compound & space group & case & observed & theory & result \\
\hline
Be$_2$N$_2$OSi & I$\bar{4}$m2, No. 119 & - & - & r2SCAN, harmonic & ratio of the lowest phonon gap's upper edge to its lower (1 if there is no gap) by r2SCAN 1; zero-point energy by r2SCAN 116.9 meV per atom; vibrational entropy at 298 K by r2SCAN 42.0 J/(mol K) \\
HfOTi$_2$ & Cmmm, No. 65 & - & - & PBEsol, quasi-harmonic to first order, at constant pressure & heat capacity at constant pressure at 300 K by PBEsol 87.6 J/(mol K) \\
delafossite CuAlO2 & R-3m & at 8 GPa & CuAlO2 (R-3m) at ambient pressure: standard entropy 16 cal/(mol K) (298 K); CuAlO2 (delafossite, R-3m) at ambient pressure: linear thermal expansion coefficient 4.1 10⁻⁶/K (along c, 298 to 1273 K) & PBEsol & lowest optical phonon at the zone centre (negative if imaginary) 148.3 cm⁻¹; mean linear thermal expansion coefficient at 300 K 5.423 10⁻⁶/K; thermal expansion coefficient across the c axis at 300 K 7.875 10⁻⁶/K; mean Grüneisen parameter at 300 K 1.117; heat capacity at constant pressure at 300 K 69.00 J/(mol K); entropy at 298.15 K 61.84 J/(mol K) \\
CaCu5-type LaNi$_5$ & - & double counting: fixed, kelvin: 600 & LaNi5 (Haucke compound, P6/mmm): band gap 0 eV (a metal, no gap), Sommerfeld coefficient 36.48 mJ/(mol K²) (polycrystal, low-temperature calorimetry) & PBEsol+DMFT at 600 K with a fixed double counting, paramagnetic & paramagnet's gap by DMFT 0.0 eV; mass enhancement by DMFT 1.7; electronic heat capacity coefficient γ by DMFT, per formula unit 38.3 mJ/(mol K²); paramagnet's largest lasting local moment along one axis by DMFT 0.2 μB; largest instantaneous local moment along one axis by DMFT 1.03 μB \\